crystal, symmetry, functional, remark, result
C9H11NS3, P1, r²SCAN+D3(BJ), -, conventional cell volume 268.4 Å³; number of formula units Z 1; volume per atom 11.18 Å³
WTa2Pt, P4/mmm, EAM (force field), doubtful: it relaxed to a cell whose proportions differ from the given one's by over 8%, conventional cell volume (4 atoms) 68.62 Å³; volume per atom 17.15 Å³
Au5InS4, P-1, PET-OMat-S (machine-learned potential), -, conventional cell volume 234.7 Å³; number of formula units Z 1
M'-LuTaO4, P2/c, r²SCAN+rVV10, -, conventional cell volume 140.8 Å³; number of formula units Z 2
Hg6TeS2Se3, Cm, GGA-PBE, -, conventional cell volume (24 atoms) 744.5 Å³
CaMg2Sb2, P-3m1, r²SCAN, -, conventional cell volume (5 atoms) 142.7 Å³; volume per atom 28.53 Å³
fcc Pt, -, GGA-PBE, -, conventional cell volume (4 atoms) 62.47 Å³
α-YSF, P4/nmm, CHGNet 0.3.0 (machine-learned potential), -, conventional cell volume 98.96 Å³; number of atoms in the cell 6